Task: estimate the r2SCAN meta-GGA result for Y2Ni3Si (space group P63/mmc).
Answer: ⟨q_Bader⟩(Y) 1.52 e, ⟨q_Bader⟩(Ni) -0.78 e and ⟨q_Bader⟩(Si) -0.68 e